Formula & Symmetry & Functional & Result \\
\hline
Nb$_2$V$_4$C$_3$S$_3$ & #15 & DFT (r2SCAN) & unit cell volume 589.4 Å³; number of formula units Z 4 \\
RuPt2AgAl2 & P-4m2 & DFT-PBEsol & unit cell volume (Z = 1) 103.7 Å³ \\
Au3Ag & Pmm2 & DFT (r2SCAN) & unit-cell volume (Z = 1) 70.02 Å³ \\
La$_4$YON$_4$ & #12 & DFT-PBEsol & cell volume 340.2 Å³; number of formula units Z 2; volume per atom 17.01 Å³ \\
delta-NbN & - & PET-OMAD-S (machine-learned potential) & cell volume 83.99 Å³; number of formula units Z 4 \\
YScAl$_4$N$_6$ & #8 & DFT-PBEsol & cell volume V 286.9 Å³; number of atoms in the cell 24 \\
Cu$_3$AsS$_4$ & #215 & DFT (r2SCAN) & cell volume V (Z = 1) 145.2 Å³ \\
CrAgAu$_6$ & #123 & DFT (r2SCAN) & unit-cell volume (8 atoms) 138.0 Å³; volume per atom 17.25 Å³ \\